Simulation summary

r2SCAN+D4 run on Nb₂PtTe₆ (C2/m) finished: volume of the unit cell (18 atoms) = 497.9 Å³
r2SCAN+rVV10 run on 15R-ZnS (R3m) finished: unit cell volume (hexagonal axes, 30 atoms) = 580.8 Å³
MACE-MPA-0 (machine-learned potential) run on Sn₂BiNbO₆ (P4/mmm) finished: conventional cell volume (10 atoms) = 154.5 Å³
r²SCAN run on Am(BF₄)₃ (P6₃/m) finished: unit cell volume (32 atoms) = 407.7 Å³
r2SCAN+rVV10 run on PaUO₄Cl₂ (P1̄) finished: volume of the conventional unit cell = 309.1 Å³, number of formula units Z = 2
PBE+U run on Ag₂CrFeO₄ (C2) finished: cell volume (Z = 6) = 609.6 Å³
r2SCAN+rVV10 run on CuCdSi₃As₅ (P2₁) finished: unit-cell volume = 865.6 Å³, number of atoms in the cell = 40
r²SCAN run on Y₂ScGa₂ (P4/mbm) finished: unit cell volume (10 atoms) = 238.3 Å³, volume per atom = 23.83 Å³
SevenNet-0 (machine-learned potential) run on ordered Sn₀.₂₅Ge₀.₅Si₀.₂₅O₂ (C2) finished: conventional cell volume (24 atoms) = 394.2 Å³
r²SCAN run on BaSrNF (R3m) finished: volume of the conventional unit cell (hexagonal axes, Z = 3) = 248.2 Å³
PBE+U run on K2VSi3O9 (R3) finished: volume of the unit cell (hexagonal axes) = 1335 Å³, number of formula units Z = 6
r²SCAN run on Ca2Rh2Sb (C2/c) finished: volume of the unit cell (Z = 4) = 438.2 Å³
PBE run on Ni₃BSi (I4/mcm) finished: cell volume V (20 atoms) = 213.6 Å³, volume per atom = 10.68 Å³
PET-OMAD-S+D3(BJ) (machine-learned potential) run on Ba₂LaNbO₆ (C2/m) finished: volume of the unit cell (20 atoms) = 314.5 Å³
PET-MAD-S 1.6 (machine-learned potential) run on ordered Ta₀.₇₅Nb₀.₂₅C (I4/mmm) finished: cell volume V (16 atoms) = 178.3 Å³
r²SCAN run on LaY₂Ir₂PtZn₃ (Amm2) finished: unit cell volume (Z = 2) = 354.8 Å³, volume per atom = 19.71 Å³